| Compound | Symmetry | System | Theory | Remark | Result |
|---|---|---|---|---|---|
| Rb₃Tl₂I₅ | C2/m | Tl interstitial (Tlᵢ) | r2SCAN+rVV10 with HSE06 band edges | - | zero-phonon transition energy for hole capture by the q = 0 defect 2.52 eV; relaxation energy E_rel (hole capture, initial charge 0) 0.89 eV; peak emission energy E_em for hole capture at charge 0 (if radiative) 1.64 eV; emission linewidth at 300 K for hole capture by the 0 charge state 0.50 eV |
| Ba₃Si₂B₆O₁₆ | P1̄ | Al incorporated on the Si sublattice (AlSi) | r2SCAN with HSE06 band edges | further charges may be stable | zero-phonon line energy E_ZPL for capture of an electron by the defect with charge 0 5.79 eV; reorganization energy for electron capture by the q = 0 defect 1.41 eV; mean phonon energy of the q → q − 1 electron-capture transition with q = 0 93 meV; lower-bound Huang-Rhys factor for capture of an electron by the defect with charge 0 15.1; classical energy barrier to non-radiative electron capture by the defect in charge state 0 3.40 eV; PL peak position for radiative electron capture by the 0 charge state 4.38 eV |
| c-indium oxide | - | Bi incorporated on the In sublattice (BiIn), 24d: 0.28, 0, 0.25 | r2SCAN with HSE06 band edges | further charges may be stable | zero-phonon transition energy for hole capture by the q = +1 defect 1.54 eV; relaxation energy E_rel (hole capture, initial charge +1) 0.77 eV; mean phonon energy ħω for hole capture at q = +1 59 meV; lower bound on the HR factor for hole capture at charge +1 13.2; classical nonradiative hole-trapping barrier (defect charge +1 before capture) 0.19 eV; peak emission energy E_em for hole capture at charge +1 (if radiative) 0.77 eV |
| Ba₃Zr₂O₇ | I4/mmm | antisite Zr on the Ba sublattice (ZrBa), reduced coordinates (0, 0, 0.19), position 4e | r2SCAN with HSE06 band edges | further charges may be stable | zero-phonon transition energy for hole capture by the q = +1 defect 4.10 eV; relaxation energy E_rel (hole capture, initial charge +1) 1.22 eV; mean phonon energy ħω for hole capture at q = +1 50 meV; lower bound on the HR factor for hole capture at charge +1 24.3; classical nonradiative hole-trapping barrier (defect charge +1 before capture) 1.71 eV; peak emission energy E_em for hole capture at charge +1 (if radiative) 2.88 eV |
| rock-salt calcium sulfide | Fm3̄m | S interstitial (Sᵢ) | r2SCAN with HSE06 band edges | - | zero-phonon line energy E_ZPL for capture of an electron by the defect with charge +1 2.95 eV; reorganization energy for electron capture by the q = +1 defect 0.48 eV; mean phonon energy of the q → q − 1 electron-capture transition with q = +1 38 meV; lower-bound Huang-Rhys factor for capture of an electron by the defect with charge +1 12.7; classical energy barrier to non-radiative electron capture by the defect in charge state +1 3.16 eV; PL peak position for radiative electron capture by the +1 charge state 2.46 eV |
| ordered In₀.₂₅Al₀.₇₅N | Cm | antisite N on the Al sublattice (NAl), 2a (0.5, 0, 0.5) | r2SCAN with HSE06 band edges | further charges may be stable | zero-phonon line energy E_ZPL for capture of an electron by the defect with charge +1 1.77 eV; reorganization energy for electron capture by the q = +1 defect 0.71 eV; mean phonon energy of the q → q − 1 electron-capture transition with q = +1 60 meV; lower-bound Huang-Rhys factor for capture of an electron by the defect with charge +1 11.8; classical energy barrier to non-radiative electron capture by the defect in charge state +1 0.40 eV; PL peak position for radiative electron capture by the +1 charge state 1.06 eV |
| BaSi(PO4)2 | C2/m | Si vacancy | r2SCAN with HSE06 band edges | further charges may be stable | zero-phonon line energy E_ZPL for capture of an electron by the defect with charge -3 2.95 eV; reorganization energy for electron capture by the q = -3 defect 1.40 eV; mean phonon energy of the q → q − 1 electron-capture transition with q = -3 111 meV; lower-bound Huang-Rhys factor for capture of an electron by the defect with charge -3 12.6; classical energy barrier to non-radiative electron capture by the defect in charge state -3 0.43 eV; PL peak position for radiative electron capture by the -3 charge state 1.55 eV |
| MgAs₄ | P4₁2₁2 | interstitial H atom (Hᵢ) | r2SCAN with HSE06 band edges | - | zero-phonon transition energy for hole capture by the q = -1 defect 0.81 eV; relaxation energy E_rel (hole capture, initial charge -1) 0.33 eV; mean phonon energy ħω for hole capture at q = -1 48 meV; lower bound on the HR factor for hole capture at charge -1 6.8; classical nonradiative hole-trapping barrier (defect charge -1 before capture) 0.18 eV; peak emission energy E_em for hole capture at charge -1 (if radiative) 0.48 eV |
| ordered Cd₀.₇₅Zn₀.₂₅Te | I4̄2m | antisite Te on the Cd sublattice (TeCd), Wyckoff position 4d (0, 0.5, 0.25) | r2SCAN+rVV10 with HSE06 band edges | - | zero-phonon line energy E_ZPL for capture of an electron by the defect with charge +1 1.23 eV; reorganization energy for electron capture by the q = +1 defect 0.43 eV; mean phonon energy of the q → q − 1 electron-capture transition with q = +1 14 meV; lower-bound Huang-Rhys factor for capture of an electron by the defect with charge +1 30.2; classical energy barrier to non-radiative electron capture by the defect in charge state +1 0.38 eV; PL peak position for radiative electron capture by the +1 charge state 0.81 eV |
| double perovskite tricalcium tungstate | - | Ca interstitial (Caᵢ) | r2SCAN with HSE06 band edges | further charges may be stable | zero-phonon transition energy for hole capture by the q = +1 defect 3.70 eV; relaxation energy E_rel (hole capture, initial charge +1) 0.90 eV; mean phonon energy ħω for hole capture at q = +1 76 meV; lower bound on the HR factor for hole capture at charge +1 11.9; classical nonradiative hole-trapping barrier (defect charge +1 before capture) 2.17 eV; peak emission energy E_em for hole capture at charge +1 (if radiative) 2.80 eV |
| GaAl3O6 | R-3 | Al vacancy, site 6c at 0 0 0.43 | r2SCAN with HSE06 band edges | - | zero-phonon line energy E_ZPL for capture of an electron by the defect with charge -2 3.63 eV; reorganization energy for electron capture by the q = -2 defect 1.42 eV; mean phonon energy of the q → q − 1 electron-capture transition with q = -2 75 meV; lower-bound Huang-Rhys factor for capture of an electron by the defect with charge -2 19.0; classical energy barrier to non-radiative electron capture by the defect in charge state -2 0.86 eV; PL peak position for radiative electron capture by the -2 charge state 2.21 eV |
| dolomite-type BaTi(BO3)2 | R-3 | Si on B's site | r2SCAN with HSE06 band edges | further charges may be stable; The perfect crystal gains by a distortion that a defect or a carrier set off in another calculation, so it is probably unstable at 0 K, and these numbers are for the undistorted form | zero-phonon transition energy for hole capture by the q = 0 defect 3.25 eV; relaxation energy E_rel (hole capture, initial charge 0) 0.96 eV; mean phonon energy ħω for hole capture at q = 0 99 meV; lower bound on the HR factor for hole capture at charge 0 9.7; classical nonradiative hole-trapping barrier (defect charge 0 before capture) 1.37 eV; peak emission energy E_em for hole capture at charge 0 (if radiative) 2.29 eV |
| Ba₂InSbSe₅ | Cmc2₁ | Cr incorporated on the In sublattice (CrIn) | r2SCAN+rVV10 with HSE06 band edges | further charges may be stable; By its imaginary polar vibration the perfect crystal would distort at 0 K, and these numbers are for the undistorted form | zero-phonon line energy E_ZPL for capture of an electron by the defect with charge 0 0.77 eV; reorganization energy for electron capture by the q = 0 defect 0.55 eV; mean phonon energy of the q → q − 1 electron-capture transition with q = 0 18 meV; lower-bound Huang-Rhys factor for capture of an electron by the defect with charge 0 31.3; classical energy barrier to non-radiative electron capture by the defect in charge state 0 0.02 eV |
| Mg₂Mo₃O₈ | P6₃mc | O vacancy defect (VO), 2a (0, 0, 0.08) | r2SCAN with HSE06 band edges | further charges may be stable | zero-phonon line energy E_ZPL for capture of an electron by the defect with charge +1 1.03 eV; reorganization energy for electron capture by the q = +1 defect 0.38 eV; mean phonon energy of the q → q − 1 electron-capture transition with q = +1 56 meV; lower-bound Huang-Rhys factor for capture of an electron by the defect with charge +1 6.7; classical energy barrier to non-radiative electron capture by the defect in charge state +1 0.28 eV; PL peak position for radiative electron capture by the +1 charge state 0.65 eV |
| ordered Cd₀.₅Zn₀.₅S | Pmc2₁ | Cd vacancy defect (VCd) | r2SCAN with HSE06 band edges | further charges may be stable | zero-phonon line energy E_ZPL for capture of an electron by the defect with charge -1 1.45 eV; reorganization energy for electron capture by the q = -1 defect 0.33 eV; mean phonon energy of the q → q − 1 electron-capture transition with q = -1 23 meV; lower-bound Huang-Rhys factor for capture of an electron by the defect with charge -1 14.4; classical energy barrier to non-radiative electron capture by the defect in charge state -1 0.95 eV; PL peak position for radiative electron capture by the -1 charge state 1.12 eV |
| C15H12Br2N2O3 | Cc | Br vacancy, site 4a at 0.09 0.27 0.56 | r2SCAN+rVV10 with HSE06 band edges | - | zero-phonon transition energy for hole capture by the q = -1 defect 2.71 eV; relaxation energy E_rel (hole capture, initial charge -1) 0.54 eV; mean phonon energy ħω for hole capture at q = -1 106 meV; classical nonradiative hole-trapping barrier (defect charge -1 before capture) 2.19 eV; peak emission energy E_em for hole capture at charge -1 (if radiative) 2.17 eV; emission linewidth at 300 K for hole capture by the -1 charge state 0.57 eV |